cubic ReNaO3 [Pm-3m] by PBEsol → crystal density 7.56 g/cm³, formation energy with respect to competing phases -27 meV per atom, N(E_F) 0.30 per eV per atom
orthorhombic ordered Sb2Se1.5S1.5 [Pmc2_1], S-on-Sb antisite defect, Wyckoff position 2b at (0.5, 0.21, 0.62), most favourable chemical potential limit for the defect by r2SCAN+rVV10 with HSE06 band edges (remark: further charges may be stable) → energy of formation for net charge +1 with the electron chemical potential at the VBM 0.54 eV, energy of formation for net charge -1 with the electron chemical potential at the VBM 1.94 eV
Ca2MgPt4Ga3 [P-4m2] by r2SCAN → density of states at the Fermi energy including spin-orbit interaction 0.37 per eV per atom
β-Ga2O3 [C2/m], O vacancy, site 4i at 0.16 0 0.61, in the growth that favours it most by r2SCAN with HSE06 band edges (remark: further charges may be stable) → E_form (E_F at midgap) 0.06 eV
orthorhombic Al2Ca2BaSi2 [Immm] by r2SCAN → V/N 26.9 Å³/atom
Mn3Fe2V(PO4)6 [P1] by r2SCAN+U → m_e* 1.40 m0
orthorhombic Co6Zr3Si5 [Pmmn] by r2SCAN → magnetic moment 0.21 Bohr magnetons per atom
TiIr in contact with AlGaN2(0001) by r2SCAN → interface energy E_int 0.53 J/m²